Computed values

## Sr2Pa(SH)S4 (space group Cmc2_1, No. 36)
r2SCAN shifted to the HSE06 gap results
long-wavelength refractive index: 2.34
high-frequency dielectric constant ε_∞: 5.46
real refractive index (589 nm): 2.51
birefringence in the long-wavelength limit: 0.167
optical birefringence at 589 nm: 0.215
optical absorption edge at 1 μm⁻¹ (direct transitions only): 2.66 eV

## TaFeRhZn (space group F-43m, No. 216)
r2SCAN meta-GGA results
ΔH_f: -0.28 eV atom⁻¹

## C10H12O3 (space group P-1)
r2SCAN+rVV10 results
distance to the convex hull: 153 meV atom⁻¹
cohesive energy of the solid: 4.86 eV atom⁻¹
ρ_calc: 1.44 g/cm^3

## CaNi2Al9 (space group P6/mmm, No. 191)
r2SCAN meta-GGA results
imaginary part of the interband dielectric function at 0.5 eV: 65
imaginary part of the interband dielectric function at 0.75 eV: 34
imaginary part of the interband dielectric function at 1 eV: 27
imaginary part of the interband dielectric function at 1.25 eV: 30
imaginary part of the interband dielectric function at 1.5 eV: 32
imaginary part of the interband dielectric function at 2 eV: 42

## ordered CuGaTe1.5Se0.5 (space group C2, No. 5)
r2SCAN+rVV10 and r2SCAN results
highest longitudinal piezoelectric constant e: 0.12 C m⁻²
maximum longitudinal piezoelectric coefficient d_33*: 1.5 pC/N
largest shear piezoelectric modulus d: 2.5 pC/N
magnitude of the hydrostatic piezoelectric strain constant: 0.3 pC/N
maximum g_33 over all directions: 12.7 mV m/N
max. coupling kt²: 0.1 %

## Ca2AuAs (space group Fm-3m)
HSE06 hybrid DFT results
high-frequency dielectric constant ε_∞: 27.3
refr. index: 5.23
birefringence Δn: 0.000
reflectivity below the band gap: 0.461
electronic polarizability: 20.2 Å³ per formula unit

## C5H6CoO4 (space group P2/c, No. 13)
r2SCAN+rVV10 results
⟨q_Bader⟩(Co): 1.39 e
⟨q_Bader⟩(H): 0.05 e
⟨q_Bader⟩(C): 0.66 e
⟨q_Bader⟩(O): -1.26 e

## CsLiBeI4 (space group P21/m)
r2SCAN+rVV10 results
Bader volume averaged over Cs sites: 40.7 Å^3
Bader volume averaged over Li sites: 4.3 Å^3
Bader volume averaged over Be sites: 2.7 Å^3
Bader volume averaged over I sites: 53.0 Å^3

## trigonal BaMg2As2(0001)/tetragonal Nd2O2Te(101) junction, fit 2
r2SCAN+rVV10 results
W_sep: 1.13 J m-2
minimum interfacial distance: 1.98 Å
interface dipole barrier: 1.87 eV

## FeNi2ZnC (space group P4/mmm)
r2SCAN meta-GGA results
EFG V_zz (Fe): -5.76 ×10²¹ V/m²
η_Q(Fe): 0.00
EFG V_zz (Ni): -2.97 ×10²¹ V/m²
η_Q(Ni): 0.26
unsigned quadrupole coupling constant (QCC) of Ni: 11.6 MHz
max. NQR freq. (Ni): 5.88 MHz

## BeZnSeTe (space group P3m1, No. 156)
DFT-LDA results
softest optical mode frequency at q = 0 (negative if unstable): 59.98 1/cm

## CrVW2O8 (space group Cmmm, No. 65)
r2SCAN+U and HSE06 results
remark: has imaginary modes
high-frequency dielectric constant ε_∞: 5.86
refr. index: 2.42
birefringence Δn: 0.205
reflectivity below the band gap: 0.173
electronic polarizability: 19.1 Å³ per formula unit
highest polar LO phonon frequency: 832 1/cm

## Ti4Ni4In2BiSb (space group I-4, No. 82)
HSE06 hybrid DFT results
softest optical mode frequency at q = 0 (negative if unstable): 91.67 1/cm

## NaCuTiS3 (space group Pnma, No. 62), Nb_Ti, at the chemical potential limit most favorable to the defect
r2SCAN with HSE06 band edges results
E_f(q = +1, E_F = E_VBM): -0.17 eV
E_f(q = 0, E_F = E_VBM): 0.36 eV

## Pt3TeSSe4 (space group P3m1, No. 156), +1% biaxial strain parallel to (0001)
rVV10 results
average volume per atom: 22.1 Å^3/atom

## NaCl-type YAs
r2SCAN meta-GGA results
compression modulus: 82 GPa

## Ga–Co glass (75 at.% Ga and 25 at.% Co)
r2SCAN meta-GGA results
remark: a learned potential made the glass
harmonic phonon specific heat at 100 K: 0.246 kJ/(kg K)
harmonic phonon specific heat at 150 K: 0.302 kJ/(kg K)
harmonic phonon specific heat at 200 K: 0.329 kJ/(kg K)
harmonic phonon specific heat at 250 K: 0.343 kJ/(kg K)
harmonic phonon specific heat at room temperature: 0.352 kJ/(kg K)
harmonic phonon specific heat at 400 K: 0.360 kJ/(kg K)

## spinel HgCr2S4, T = 300 K
r2SCAN meta-GGA results
median phonon MFP for thermal transport: 17 nm
median v_g of heat-carrying phonons: 2.2 km s⁻¹
median lifetime of the phonons responsible for heat conduction: 11 ps

## MgScSe2 (space group R-3m, No. 166)
r2SCAN meta-GGA results
EFG V_zz (Mg): 0.01 ×10²¹ V/m²
EFG V_zz (Sc): -0.27 ×10²¹ V/m²
η_Q(Sc): 0.00
unsigned quadrupole coupling constant (QCC) of Sc: 1.46 MHz
max. NQR freq. (Sc): 0.313 MHz
EFG V_zz (Se): 2.00 ×10²¹ V/m²

## Be3Rh2I12 (space group P622), (0001) surface
r2SCAN meta-GGA results
valence band maximum below the vacuum level: 6.15 eV

## Rb2Hg3Se4 (space group Ibam, No. 72)
r2SCAN+rVV10 results
EFG V_zz (Rb): 3.36 ×10²¹ V/m²
η_Q(Rb): 0.68
unsigned quadrupole coupling constant (QCC) of Rb: 10.8 MHz
max. NQR freq. (Rb): 5.82 MHz
EFG V_zz (Se): -25.4 ×10²¹ V/m²
η_Q(Se): 0.83

## ordered TiTaGe0.5Si0.5 (space group P4mm, No. 99)
r2SCAN meta-GGA results
calculated electronic band gap: 0.00 eV

## Ag2SiSe3 (space group Cmc2_1, No. 36)
r2SCAN and r2SCAN+rVV10 results
remark: signs depend on the cell's orientation
electronic EO coefficient r51^el: 2.02 pm/V
electronic EO coefficient r13^el: 2.28 pm/V
electronic EO coefficient r33^el: -1.72 pm/V
electronic EO coefficient r23^el: 1.83 pm/V
electronic EO coefficient r42^el: 1.68 pm/V

## CaAg6Ga6 (space group Immm, No. 71)
r2SCAN meta-GGA results
real part ε_1 of the complex permittivity for 633 nm light: -18
Im(ε) at 633 nm: 20

## LiEuPS4 (space group I4_1/acd, No. 142)
r2SCAN meta-GGA results
shear modulus μ: 15.6 GPa
Young's modulus of elasticity: 39.6 GPa
Poisson coefficient: 0.27
ρ_calc: 3.23 g/cm^3
bulk modulus of elasticity: 28.7 GPa
universal elastic anisotropy index: 0.00

## LaMn2Al2C (space group P4/mmm, No. 123), V_La^{0}, 24 atoms per supercell
HISS results
remark: doubtful
total spin moment m_s of the cell: 22.18 μB

## Sr3AgF7 (space group Cmcm, No. 63)
r2SCAN meta-GGA results
EFG V_zz (Ag): 10.5 ×10²¹ V/m²
η_Q(Ag): 0.85

## Sr3YMg4 (space group P4/mmm, No. 123)
r2SCAN meta-GGA results
resistivity–mean free path product along the worst axis: 25.0 ×10⁻¹⁶ Ω m²
charge-current spin polarization P_j: -11 %

## NaPaNp2O8 (space group C2, No. 5)
r2SCAN meta-GGA results
average volume per atom: 12.9 Å^3/atom

## SrMgPdSn2(100) slab (space group P4/nmm, No. 129), top layer SrMgPdSn2, then SrMgPdSn2
r2SCAN meta-GGA results
surface energy σ: 0.87 J m-2

## amorphous SiYOxNy (Si:Y = 81:19, O:N = 23:77)
r2SCAN+rVV10 results
remark: a learned potential made the glass
volumetric mass density: 3.504 g/cm^3
Young's modulus of elasticity: 181.836 GPa
average cation coordination number: 4.455
average bond length: 1.910 Å
energy of formation ΔE_f: -1.633 eV atom⁻¹

## RhCuAl6 (space group P4/mmm, No. 123)
DFT (PBEsol) results
softest optical mode frequency at q = 0 (negative if unstable): 88.94 1/cm
phonon-limited basal-plane resistivity at room temperature: 17.33 μΩ cm
phonon-limited electrical resistivity ρ_c at room temperature: 16.60 μΩ cm
λ: 0.558
electron mean free path (EMFP) at room temperature: 6.562 nm